rev-vdW-DF2 gives CoPtPd₂Si₅ (P3m1) (uniaxial strain ε = -1.5% along [0001]) a N(E) within ~0.2 eV of EF of 0.394 states/eV per atom.

r²SCAN+U gives La2Mn2O7 (Fd-3m) a calculated lowest direct bandgap of 1.24 eV.

r2SCAN gives SrLa (P3̄) (remark: the magnetic order is undecided) a maximum local magnetic moment of 0.13 μ_B, a saturation magnetization of 0.03 T and an unsigned degree of spin polarisation at EF of 30 %.

HSE06 + SOC gives mobile electrons in Al₅C₃N (P6₃/mmc) a Seebeck coefficient at 900 K and a carrier concentration of 1e+21 cm⁻³ of -75 μV/K.

r²SCAN+rVV10 predicts that Ba₅Bi₂ (C2/c) has an effective density of states for holes at T = 300 K of 6.5e+19 per cm³, a valence-band separation Ev1 − Ev2 within the VBM spin channel of 0.00 eV and a separation of the valence-band edges of the two spin channels of 0.10 eV.

r²SCAN+rVV10 predicts that a (010)-oriented surface of Bi₃InS₆ (Cmc2₁) (terminated by 2 S over S and 3 Bi) has a surface energy of 0.5 J m-2.

r2SCAN predicts that PuF3 (P63/mmc) has a net magnetic moment μ of 1.2 μB/atom.

r2SCAN gives Na₂SrV₂O₇ (R32) an electron density-of-states effective mass of 14 m_0, a Nc at 300 K of 1.4e+21 per cm³, a spacing of the two lowest CBs of 0.00 eV, a mh* of 5.6 m_0, an effective hole mass for density of states calculations of 13 m_0 and an effective density of states for holes at T = 300 K of 1.2e+21 per cm³.

r2SCAN gives Ti₂ZrNi₄Sb₄ (I4̄2m) (+4.5% shear deformation between [100] and [001]) a calculated Eg^dir of 1.063 eV.

HSE06 predicts that a lead dopant on a tin site in CaLaAuSn (F4̄3m) (1/8 substitution) (remark: doubtful: it includes the strain energy of another functional's geometry) has a substitution energy E_sub of 0.2 eV.

HSE06 gives Rb₃RhO₄ (I4/mmm) (uniaxial strain ε = -3% along [100]) a net magnetic moment μ of 0.2 μB/atom.

r2SCAN gives calcium nitride fluoride (Fd3̄m) an ε∞ of 4.03, a lattice contribution to the static dielectric constant of 12.9, an index of refraction of 2.01, a refractive index anisotropy (Δn) of 0.000, a sub-bandgap reflectance of 0.112 and an αel of 7.35 Å³ per formula unit.

HSE06+D3 gives an ultrathin sheet of ScSbSeTe₂ (C2/m) (1L) a calculated Eg^dir of 1.669 eV.

r2SCAN gives interstitial titanium (Tiᵢ) diffusion in rock-salt magnesium oxide (+2 charge state, unpaired electrons: 2) (remark: In r2SCAN a form with the displaced host atom further from the guest, or the host further rearranged, lies up to 0.2 eV below the lowest compact form; this method missed its lab check) a migration energy for three-dimensional diffusion of 0.84 eV.

r2SCAN gives Sr₂OsH₆ (Fm3̄m) (evaluated at temperature T = 300 K) a cubic anharmonicity of the forces at classical thermal amplitudes as a percentage of the harmonic term of 19 and a percent of lattice heat conduction due to interband phonon tunneling of 1.

r²SCAN + SOC predicts that Na₅CoO₂Se (P4/mmm) has an orbital magnetic moment of cobalt with spins along c of 0.011 μ_B and an orbital moment of Co for a-axis magnetisation of 0.070 μ_B.

PBEsol predicts that VIr (Pm3̄m) (remark: without LO-TO splitting) has a highest Γ-point phonon frequency of 179 1/cm.

r2SCAN predicts that Cu₄Si (I4/m) has a highest phonon energy ħω_max of 37 meV.

a photodiode's simulation (drift-diffusion, with HSE06's gap and AMSET on r²SCAN's bands) gives In5As3Se3 (Pmm2) a photodiode 3 dB bandwidth of 15.72 GHz, a bandwidth × quantum efficiency of 15.72 GHz, a saturation photocurrent density of 1116.5 A/cm² and a quantum efficiency at a wavelength of 670 nm of 100 %.

AM05+SOC gives ordered Sn₀.₂Ge₀.₄Si₀.₄ (Imm2) (remark: doubtful: it includes the strain energy of another functional's geometry) a formation energy per atom of 0.1 eV per atom.

r2SCAN gives a (101̄0)-oriented surface of TmNi₂Al₃ (P6/mmm) (terminated by a half layer of Al over Ni) a mean of the two principal surface stresses (tension positive) of 1.4 N/m.

r²SCAN+rVV10 predicts that CsBa₂AgHg₂Te₂Se₂F₂ (Cm) has a volumetric mass density of 6.60 g/cc, an energy relative to the most stable decomposition products of 23 meV/atom and a cohesive energy (E_coh) of 3.57 eV per atom.

r2SCAN gives a (110)-oriented surface of Na₃NiH₅ (Cmcm) (terminated by H over Na, from the bulk band edges) an E_vac − E_VBM of 3.7 eV.

HSE06+D3(BJ) predicts that C₃H₂₀N₄O₁₀ (Fmm2) (at 4 GPa) has a conduction-band effective mass of 0.65 m_0.